Calculations on LaAgZn2 [R3m, no. 160] with DFT-PBEsol yield a ρ × λ (directional average) of 13.52 10⁻¹⁶ Ω m², an in-plane ρλ product of 11.07 10⁻¹⁶ Ω m², a ρλ along the c-axis of 24.30 10⁻¹⁶ Ω m², a ν_VRH of 0.364, a polycrystalline longitudinal elastic wave velocity v_l of 3.571 km/s and an isotropic aggregate V_S of 1.653 km/s.
With DFT-PBEsol, we obtain for AlVPd2 [P4/mmm, no. 123] a ρ × λ (directional average) of 7.998 10⁻¹⁶ Ω m², an in-plane ρλ product of 7.492 10⁻¹⁶ Ω m², a ρλ along the c-axis of 9.247 10⁻¹⁶ Ω m², a ν_VRH of 0.317, a polycrystalline longitudinal elastic wave velocity v_l of 5.883 km/s and an isotropic aggregate V_S of 3.042 km/s.